orthorhombic BaSnS3 (space group #62), hole transport
functional: r2SCAN+SOC
remark: The undoped crystal's own electrons and holes change the coefficient by 10 μV/K or more up to 10¹⁸ per cm³ at 900 K, and the second set's often at heavier doping and lower temperature too. Those values hang on the gap, and on giving electrons and holes the same relaxation time. r2SCAN usually makes a gap too narrow
(S²σ/τ)_max at T = 300 K: 14 ×10¹⁰ W/(m K² s)
(S²σ/τ)_max at T = 600 K: 25 ×10¹⁰ W/(m K² s)
(S²σ/τ)_max at T = 900 K: 35 ×10¹⁰ W/(m K² s)

trigonal TlPt2S3 (space group #164), hole transport
functional: HSE06+SOC
(S²σ/τ)_max at T = 300 K: 20 ×10¹⁰ W/(m K² s)
(S²σ/τ)_max at T = 600 K: 44 ×10¹⁰ W/(m K² s)
(S²σ/τ)_max at T = 900 K: 51 ×10¹⁰ W/(m K² s)

Pd3PtS4 (space group P42/m), holes
functional: HSE06+SOC
(S²σ/τ)_max at T = 300 K: 17 ×10¹⁰ W/(m K² s)
(S²σ/τ)_max at T = 600 K: 31 ×10¹⁰ W/(m K² s)
(S²σ/τ)_max at T = 900 K: 41 ×10¹⁰ W/(m K² s)

SrPt3Al2 (space group P6/mmm), holes
functional: HSE06+SOC
(S²σ/τ)_max at T = 300 K: 1.1 ×10¹⁰ W/(m K² s)
(S²σ/τ)_max at T = 600 K: 0.94 ×10¹⁰ W/(m K² s)
(S²σ/τ)_max at T = 900 K: 0.031 ×10¹⁰ W/(m K² s)

tetragonal Ta4Ir5Sb5 (space group #82), conduction electrons
functional: HSE06+SOC
(S²σ/τ)_max at T = 300 K: 8.4 ×10¹⁰ W/(m K² s)
(S²σ/τ)_max at T = 600 K: 19 ×10¹⁰ W/(m K² s)
(S²σ/τ)_max at T = 900 K: 26 ×10¹⁰ W/(m K² s)

rhombohedral Tl3SbS3 (space group #160), hole transport
functional: r2SCAN+SOC
remark: The undoped crystal's own electrons and holes change the coefficient by 10 μV/K or more up to 10¹⁸ per cm³ at 900 K, and the second set's often at heavier doping and lower temperature too. Those values hang on the gap, and on giving electrons and holes the same relaxation time. r2SCAN usually makes a gap too narrow. HSE06 gives these bands a gap of 1.58 eV
(S²σ/τ)_max at T = 300 K: 17 ×10¹⁰ W/(m K² s)
(S²σ/τ)_max at T = 600 K: 40 ×10¹⁰ W/(m K² s)
(S²σ/τ)_max at T = 900 K: 54 ×10¹⁰ W/(m K² s)

Ca3AsP (space group P21/c), electrons
functional: r2SCAN+SOC
remark: The undoped crystal's own electrons and holes change the coefficient by 10 μV/K or more up to 10¹⁸ per cm³ at 900 K, and the second set's often at heavier doping and lower temperature too. Those values hang on the gap, and on giving electrons and holes the same relaxation time. r2SCAN usually makes a gap too narrow. HSE06 gives these bands a gap of 1.48 eV
(S²σ/τ)_max at T = 300 K: 12 ×10¹⁰ W/(m K² s)
(S²σ/τ)_max at T = 900 K: 19 ×10¹⁰ W/(m K² s)

SrCu2GeS4 (space group P3221), holes
functional: HSE06+SOC
(S²σ/τ)_max at T = 300 K: 5.1 ×10¹⁰ W/(m K² s)
(S²σ/τ)_max at T = 600 K: 11 ×10¹⁰ W/(m K² s)
(S²σ/τ)_max at T = 900 K: 17 ×10¹⁰ W/(m K² s)

rhombohedral Sr2Ca(AsO4)2 (space group #166), conduction electrons
functional: HSE06+SOC
(S²σ/τ)_max at T = 300 K: 2.7 ×10¹⁰ W/(m K² s)
(S²σ/τ)_max at T = 600 K: 7.3 ×10¹⁰ W/(m K² s)
(S²σ/τ)_max at T = 900 K: 13 ×10¹⁰ W/(m K² s)

BiTeI (space group P3m1), holes
functional: HSE06+SOC
(S²σ/τ)_max at T = 300 K: 6.9 ×10¹⁰ W/(m K² s)
(S²σ/τ)_max at T = 600 K: 20 ×10¹⁰ W/(m K² s)
(S²σ/τ)_max at T = 900 K: 36 ×10¹⁰ W/(m K² s)

orthorhombic SrY2O4 (strontium yttrium oxide) (space group #62), hole transport
functional: HSE06+SOC
(S²σ/τ)_max at T = 300 K: 8.3 ×10¹⁰ W/(m K² s)
(S²σ/τ)_max at T = 600 K: 15 ×10¹⁰ W/(m K² s)
(S²σ/τ)_max at T = 900 K: 19 ×10¹⁰ W/(m K² s)

CaSn2O3 (space group Pnma), holes
functional: r2SCAN+SOC
(S²σ/τ)_max at T = 300 K: 12 ×10¹⁰ W/(m K² s)
(S²σ/τ)_max at T = 600 K: 26 ×10¹⁰ W/(m K² s)
(S²σ/τ)_max at T = 900 K: 36 ×10¹⁰ W/(m K² s)

orthorhombic CaSn2O5 (space group #63), hole transport
functional: HSE06+SOC
(S²σ/τ)_max at T = 300 K: 16 ×10¹⁰ W/(m K² s)

orthorhombic La3NS3 (space group #62), hole transport
functional: HSE06+SOC
(S²σ/τ)_max at T = 300 K: 8.7 ×10¹⁰ W/(m K² s)
(S²σ/τ)_max at T = 600 K: 12 ×10¹⁰ W/(m K² s)
(S²σ/τ)_max at T = 900 K: 15 ×10¹⁰ W/(m K² s)

Nb(S2)(P2S6) (space group Cmce), holes
functional: r2SCAN+SOC
remark: The undoped crystal's own electrons and holes change the coefficient by 10 μV/K or more up to 10¹⁸ per cm³ at 900 K, and the second set's often at heavier doping and lower temperature too. Those values hang on the gap, and on giving electrons and holes the same relaxation time. r2SCAN usually makes a gap too narrow. HSE06 gives these bands a gap of 2.25 eV; The holes are so heavy that they may hop rather than move in bands, which the calculation assumes
(S²σ/τ)_max at T = 300 K: 1.8 ×10¹⁰ W/(m K² s)
(S²σ/τ)_max at T = 600 K: 1.0 ×10¹⁰ W/(m K² s)
(S²σ/τ)_max at T = 900 K: 0.69 ×10¹⁰ W/(m K² s)

cubic dicalcium stannide, hole transport
functional: r2SCAN+SOC
remark: The undoped crystal's own electrons and holes change the coefficient by 10 μV/K or more up to 10¹⁸ per cm³ at 600 K and up to 10²⁰ at 900 K, and the second set's often at heavier doping and lower temperature too. Those values, of which some even have their sign reversed, hang on the gap, and on giving electrons and holes the same relaxation time. r2SCAN usually makes a gap too narrow. HSE06 gives these bands a gap of 0.93 eV
(S²σ/τ)_max at T = 300 K: 27 ×10¹⁰ W/(m K² s)
(S²σ/τ)_max at T = 600 K: 45 ×10¹⁰ W/(m K² s)
(S²σ/τ)_max at T = 900 K: 52 ×10¹⁰ W/(m K² s)

famatinite Cu3SbS4 (space group #121), hole transport
functional: HSE06+SOC
(S²σ/τ)_max at T = 300 K: 17 ×10¹⁰ W/(m K² s)
(S²σ/τ)_max at T = 600 K: 46 ×10¹⁰ W/(m K² s)
(S²σ/τ)_max at T = 900 K: 79 ×10¹⁰ W/(m K² s)

Y2ZrO5 (space group Pnma), holes
functional: HSE06+SOC
highest power factor normalised by the relaxation time at 300 K with a Seebeck coefficient of magnitude no less than 100 microvolts per K: 8.8 ×10¹⁰ W/(m K² s)

B1 strontium telluride, conduction electrons
functional: r2SCAN+SOC
(S²σ/τ)_max at T = 300 K: 10 ×10¹⁰ W/(m K² s)
(S²σ/τ)_max at T = 600 K: 28 ×10¹⁰ W/(m K² s)
(S²σ/τ)_max at T = 900 K: 50 ×10¹⁰ W/(m K² s)

Ba2Zr3O8 (space group C2/m), electrons
functional: HSE06+SOC
(S²σ/τ)_max at T = 300 K: 7.5 ×10¹⁰ W/(m K² s)
(S²σ/τ)_max at T = 600 K: 24 ×10¹⁰ W/(m K² s)
(S²σ/τ)_max at T = 900 K: 39 ×10¹⁰ W/(m K² s)

Cu2GaAlS4 (space group I-4), holes
functional: r2SCAN+SOC
highest power factor normalised by the relaxation time at 300 K with a Seebeck coefficient of magnitude no less than 100 microvolts per K: 13 ×10¹⁰ W/(m K² s)

orthorhombic Ba2Ta2O7 (space group #74), hole transport
functional: r2SCAN+SOC
(S²σ/τ)_max at T = 300 K: 13 ×10¹⁰ W/(m K² s)
(S²σ/τ)_max at T = 600 K: 18 ×10¹⁰ W/(m K² s)
(S²σ/τ)_max at T = 900 K: 22 ×10¹⁰ W/(m K² s)

monoclinic IrSiS (space group #14), conduction electrons
functional: r2SCAN+SOC
remark: The undoped crystal's own electrons and holes change the coefficient by 10 μV/K or more up to 10¹⁸ per cm³ at 900 K, and the second set's often at heavier doping and lower temperature too. Those values hang on the gap, and on giving electrons and holes the same relaxation time. r2SCAN usually makes a gap too narrow. HSE06 gives these bands a gap of 1.75 eV
(S²σ/τ)_max at T = 300 K: 18 ×10¹⁰ W/(m K² s)
(S²σ/τ)_max at T = 600 K: 35 ×10¹⁰ W/(m K² s)
(S²σ/τ)_max at T = 900 K: 46 ×10¹⁰ W/(m K² s)

monazite-type lanthanum arsenate (space group #14), hole transport
functional: r2SCAN+SOC
(S²σ/τ)_max at T = 300 K: 5.8 ×10¹⁰ W/(m K² s)
(S²σ/τ)_max at T = 600 K: 8.6 ×10¹⁰ W/(m K² s)
(S²σ/τ)_max at T = 900 K: 11 ×10¹⁰ W/(m K² s)